First-principles data

We ran r2SCAN on the (101) face of Ni2CaP2 [I4/mmm, no. 139] (P termination above Ni) and found that its surface energy is 1.2 J/m². We ran r2SCAN on Na2CdSnBr6 [R3] and found that its bulk modulus is 24 GPa.